Calculated properties

crystal & space group & case & theory & mean lattice thermal conductivity in r2SCAN with dispersion forces at 300 K [W/(m K)] & lattice thermal conductivity in its worst direction at 300 K by the Boltzmann equation in r2SCAN [W/(m K)] & ratio of the best direction's lattice thermal conductivity to the worst's at 300 K by the Boltzmann equation in r2SCAN & mean width of the phonons, as a share of their frequency, at 300 K by the Boltzmann equation in r2SCAN [%] & share of the lattice thermal conductivity that is tunnelling between modes at 300 K by the Boltzmann equation in r2SCAN [%] \\
\hline
Ga$_4$AuAg$_3$Te$_8$ & P1, #1 & temperature: 300 & Boltzmann equation in r2SCAN+rVV10 & 0.44 & 0.39 & 1.23 & 6.15 & 28.27 \\